{"compound": "Fr2CsScBr6", "space_group": "Fm-3m, #225", "method": "r²SCAN+rVV10", "M_tot [μB per formula unit]": 0.00}